Computed values

TiW in Amm2 / r2SCAN / ħω_max 36 meV
orthorhombic molybdenum nickel boride / r2SCAN / ħω_max 84 meV
Sc2MgRh4Ga in P4/mmm / r2SCAN / ħω_max 43 meV
zinc blende ZnS in F-43m, electrons as charge carriers / PBEsol on HSE06 bands / ħω_max 42 meV
hexagonal tungsten monocarbide in P-6m2 / r2SCAN / ħω_max 94 meV
Zr3Al4C6 in R-3m / r2SCAN / ħω_max 100 meV
W3Mo in I4/mmm / PBEsol + SOC / ħω_max 32 meV
Sc2AsSe in P6_3/mmc / r2SCAN / ħω_max 34 meV
Ba2PdPtIn4 in Amm2 / PBEsol + SOC / ħω_max 20 meV
Zn4TeSe3 in P-43m, free holes / PBEsol on HSE06 bands + SOC / ħω_max 30 meV
ScNiAl2 in Cmcm / r2SCAN / ħω_max 48 meV